crystal; symmetry; functional; remark; formation energy per atom [eV/atom]; measured
L12 CrPd₃; -; r²SCAN; -; -0.17; -
tetragonal La₁₁In₆Ge₄; I4/mmm; r²SCAN; -; -0.79; -
tetragonal Cs₂TlCl₅; I4mm; DFT-LDA; -; -1.73; -
triclinic Ba₁₃Nb₁₄O₄₂; P1̄; r²SCAN; -; -3.12; -
trigonal GaSbSe₂Te; P3m1; DFT-LDA; -; -0.29; -
orthorhombic Th₃Si₄; Immm; r²SCAN; -; -0.68; -
tetragonal LaSc₂Ga₂; I4/mmm; r²SCAN; -; -0.59; -
tetragonal PdAsO₄; I4₁md; GGA-PBEsol; -; -0.82; -
monoclinic BaAs₂P; C2/m; PET-OMAD-S (machine-learned potential); -; -0.64; -
tetragonal Y₃Si₂; P4/mbm; r²SCAN; -; -0.78; -
Li2Al2SSe3; C2; PET-OMAD-S (machine-learned potential); -; -1.11; -
tetragonal SiO₂; I4/m; r2SCAN+rVV10; doubtful: it includes the strain energy of another functional's geometry; -2.87; SiO2 (phase not stated): formation enthalpy -910.9 kJ/mol, or -3.147 eV/atom (298 K)
orthorhombic Sc₂NiPdGa₄; Amm2; r²SCAN; -; -0.73; -
MnFe; Pm-3m; GGA-PBEsol; -; 0.09; -
hexagonal BaAg₂; P6/mmm; DFT-LDA; -; -0.23; -
orthorhombic MnPt₂Al₈; Immm; r²SCAN; -; -0.54; -